DFT results

According to r2SCAN+rVV10, Ir2S2Sc7 (space group Imm2) has a net moment of 0.00 μB/formula unit.

At the DFT-PBEsol level, B6CaW2 (space group Immm) shows a net moment of 0.00 μB/formula unit.

According to DFT-r2SCAN, Ag5F8Pd (space group I-4) has a net moment of 1.00 μB/formula unit.

At the DFT-r2SCAN level, Co3Ni (space group P-6m2) shows a net moment of 5.89 μB/formula unit.